## VHf3N4 (P4/mmm, no. 123)
DFT (LDA) results
remark: doubtful
unit cell volume: 84.71 Å³
number of atoms in the cell: 8

## NbNaO3 (P2_1/c, no. 14)
DFT-PBE results
unit cell volume: 249.0 Å³
number of formula units Z: 4

## ZrCa4N3 (R-3m, no. 166)
DFT-r2SCAN results
unit cell volume (hexagonal axes): 467.0 Å³
number of formula units Z: 3
volume per atom: 19.46 Å³

## V5Ti (Cmmm, no. 65)
DFT-PBEsol results
unit cell volume: 162.1 Å³
number of atoms in the cell: 12
volume per atom: 13.51 Å³

## ScAgSnS3 (Cmcm)
MACE-MPA-0 (machine-learned potential) results
unit cell volume (Z = 4): 555.8 Å³

## 51R-SiC
Vashishta (force field) results
unit cell volume (hexagonal axes, Z = 51): 1052 Å³

## W2GaKO8 (P-3m1, no. 164)
DFT-r2SCAN results
unit cell volume: 194.8 Å³
number of formula units Z: 1

## Hf2PbBaO6 (P4/mmm, no. 123)
DFT-r2SCAN results
unit cell volume (10 atoms): 143.4 Å³

## VLiRbKTe4 (I-4, no. 82)
PET-MAD-S 1.6+D3(BJ) (machine-learned potential) results
unit cell volume (16 atoms): 576.3 Å³

## GaZnAg (P3m1, no. 156)
DFT-r2SCAN results
unit cell volume: 48.67 Å³
number of formula units Z: 1
volume per atom: 16.22 Å³

## In3CuO (P4/mbm)
DFT-PBEsol results
unit cell volume: 190.2 Å³
number of atoms in the cell: 10

## SnSeO5 (C2/c, no. 15)
r2SCAN+rVV10 results
unit cell volume (28 atoms): 392.6 Å³

## SnSi9 (I-4, no. 82)
DFT-PBEsol results
unit cell volume: 424.3 Å³
number of atoms in the cell: 20

## TaBiO4 (Cmmm, no. 65)
MACE-MPA-0 (machine-learned potential) results
unit cell volume (Z = 2): 174.7 Å³

## Ge2BiInTe5 (R3m)
rev-vdW-DF2 results
unit cell volume (hexagonal axes, Z = 3): 828.7 Å³
volume per atom: 30.69 Å³

## UPt2Ge2 (I4/mmm)
DFT-PBEsol results
unit cell volume (Z = 2): 176.7 Å³

## ZrAuAl (F-43m)
WC results
unit cell volume (Z = 4): 245.4 Å³

## CuYb2Ge4O12 (P-1, no. 2)
r2SCAN+U results
unit cell volume: 246.0 Å³
number of formula units Z: 1

## ZrIn2Ga (I4/mmm)
r2SCAN+D3(BJ)-ATM results
unit cell volume (8 atoms): 163.0 Å³

## In3AsSb2 (I-4m2, no. 119)
DFT-PBE results
unit cell volume: 408.6 Å³
number of atoms in the cell: 12

## SiAsH (P3m1, no. 156)
r2SCAN+rVV10 results
unit cell volume: 57.96 Å³
number of formula units Z: 1

## LiCd2GaSe2S2 (Fmm2)
DFT-r2SCAN results
unit cell volume (32 atoms): 780.5 Å³

## TaYAs (I4/mmm, no. 139)
DFT-PBEsol results
unit cell volume: 238.3 Å³
number of atoms in the cell: 12
volume per atom: 19.86 Å³

## D022 Ni3V
DFT-PBE results
unit cell volume: 89.84 Å³
number of atoms in the cell: 8

## Mn2ErCaO5 (Pmc2_1, no. 26)
PBE+U results
unit cell volume: 236.9 Å³
number of atoms in the cell: 18
volume per atom: 13.16 Å³

## TlPdZrLi (F-43m, no. 216)
r2SCAN+rVV10 results
unit cell volume: 277.0 Å³
number of atoms in the cell: 16

## HfTaN2 (P-6)
SevenNet-0 (machine-learned potential) results
unit cell volume: 145.0 Å³
number of atoms in the cell: 12

## Mg2GeO4 (P-3m1, no. 164)
DFT (LDA) results
unit cell volume (Z = 2): 150.3 Å³

## quadruple perovskite V4Cu3AgO12
DFT-PBE results
unit cell volume (40 atoms): 390.4 Å³
volume per atom: 9.760 Å³

## Ni5PdFe2 (Pmmm, no. 47)
DFT-PBEsol results
unit cell volume: 89.69 Å³
number of atoms in the cell: 8
volume per atom: 11.21 Å³

## Mo4Nb3Ta (Pmmm, no. 47)
DFT-PBEsol results
unit cell volume (8 atoms): 130.4 Å³

## Mo3Ru3Ga2 (R3m)
DFT-PBEsol results
unit cell volume (hexagonal axes, 24 atoms): 341.1 Å³
volume per atom: 14.21 Å³